DFT results

r2SCAN+rVV10 gives Fr2Rb3H5 in C2/m a conduction-band effective mass along the [10−1] axis of 0.47 mₑ, an effective mass of electrons along the crystallographic b axis of 0.49 mₑ and an effective electron mass at 22° to the ab-plane normal of 0.51 mₑ.
HSE06 gives trigonal GeHf₂Te₃ in P-3m1 a density of electronic states g(E) within roughly 0.2 eV on either side of the Fermi level of 0.536 states/eV per atom, a Hill-averaged shear modulus GH of 16.22 GPa, an aggregate Young's modulus Y (VRH) of 43.24 GPa, a Voigt-Reuss-Hill Poisson ratio ν_VRH of 0.333, a longitudinal wave velocity of the polycrystalline aggregate of 2.710 km s⁻¹ and a vt (polycrystal) of 1.357 km s⁻¹.
HSE06 predicts that Ti3Co in Immm (remark: without LO-TO splitting) has a highest phonon wavenumber at q = 0 (without LO–TO splitting) of 307 1/cm.
HSE06 gives beta-HfMo₂O₈ a ΔEf of -2.36 eV/atom.
r2SCAN+U predicts that trigonal CsUNb₂O₈ in P-3m1 has a magnetization M of 0.08 μB/atom.
r2SCAN gives orthorhombic PrPd₂Ga in Pnma a Drude plasma frequency of 3.00 eV, an rms band velocity at the Fermi level of 3.81 ×10⁵ m/s, a figure of merit ρ0λ of 22.3 ×10⁻¹⁶ Ω m², a min. plasma freq. of 2.73 eV, a maximum Drude plasma frequency of 3.46 eV and an electrical resistivity times electron mean free path (ρ·λ) for transport along the best axis of 17.2 ×10⁻¹⁶ Ω m².
G0W0@r2SCAN gives orthorhombic Pt₃Cu₄Zn in Immm a hot-electron lifetime at 2 eV (G0W0) of 10.6 fs, an electron IMFP at 2 eV (G0W0) of 12.3 nm, an electron IMFP at 5 eV (G0W0) of 2.6 nm, a τh at 2 eV (G₀W₀) of 6.5 fs and an inelastic mean free path (IMFP) of 2 eV holes from G₀W₀ of 1.0 nm.
r2SCAN predicts that orthorhombic Sr₂Mg₂In₃ in Cmcm has an Im ε_inter at ħω = 0.5 eV of 59, an Im ε_inter at ħω = 0.75 eV of 27, an Im ε_inter at ħω = 1 eV of 14, an Im ε_inter at ħω = 1.25 eV of 9.8, an Im ε_inter at ħω = 1.5 eV of 18 and an Im ε_inter at ħω = 2 eV of 29.
r2SCAN + spin-orbit coupling gives holes in Ba2ZrSe2S2 in I4/mmm (remark: The undoped crystal's own electrons and holes change the coefficient by 10 μV/K or more up to 10¹⁸ per cm³ at 600 K and up to 10¹⁹ at 900 K, and the second set's often at heavier doping and lower temperature too. Those values, of which some even have their sign reversed, hang on the gap, and on giving electrons and holes the same relaxation time. r2SCAN usually makes a gap too narrow. HSE06 gives these bands a gap of 1.03 eV) a 900 K Seebeck coefficient when doped to 1e+18 carriers per cubic centimeter of -204 uV/K, a 900 K Seebeck coefficient when doped to 1e+19 carriers per cubic centimeter of 303 uV/K, a 900 K Seebeck coefficient when doped to 1e+20 carriers per cubic centimeter of 347 uV/K and a 900 K Seebeck coefficient when doped to 1e+21 carriers per cubic centimeter of 168 uV/K.
GAM gives tetragonal SrAuZnGa₂ in I-4m2 an atomic volume of 22.7 Å^3/atom.
r2SCAN gives monoclinic Na₂W₄O₁₃ in C2/m a Bader partial charge averaged over Na sites of 0.91 e, a Bader partial charge averaged over W sites of 3.15 e and a Bader partial charge averaged over O sites of -1.11 e.
r2SCAN+U gives monoclinic U₆O₁₁ in Cm an atomic volume of 14.8 Å^3/atom.
r2SCAN+rVV10 shifted to the HSE06 gap predicts that orthorhombic TlMnPuSe₃ in Cmcm has a static refractive index n(0) of 2.51, an ε_inf of 6.31, a refractive index at 589 nm of 2.68, a birefringence in the long-wavelength limit of 0.153, a Δn at 589 nm of 0.194 and a photon energy at which the direct absorption coefficient reaches 1 μm⁻¹ of 2.52 eV.
r2SCAN predicts that La3Cu3Bi2Sb2 in I213 has a crystal density of 8.46 g/cm³ and an energy of cohesion of 4.17 eV/atom.
r2SCAN+U+rVV10 predicts that monoclinic CsPbCoCl₅ in C2/c has a principal EFG component Vzz at the Co site of -1.76 ×10²¹ V/m², a (Vxx − Vyy)/Vzz at the Co site of 0.61, a Co quadrupolar coupling magnitude of 17.9 MHz and a highest zero-field quadrupole resonance frequency of the Co nuclei of 3.69 MHz.
HSE06 gives a N_{O} center in rhombohedral ZnInGaO₄ in R3m (Wyckoff site 3a, x = 0, y = 0, z = 0.1) a ZPL (h⁺ capture at q = -1) of 2.29 eV, a lattice relaxation energy for hole capture by the -1 charge state of 0.96 eV, a ⟨ħω⟩ (h⁺ capture, initial q = -1) of 53 meV, a lower bound to the Huang-Rhys S factor for hole capture at a centre in charge state -1 of 18.0, a classical energy barrier for hole capture by multiphonon emission at charge -1 of 0.47 eV and a free-to-bound emission peak (radiative hole capture, initial q = -1) of 1.34 eV.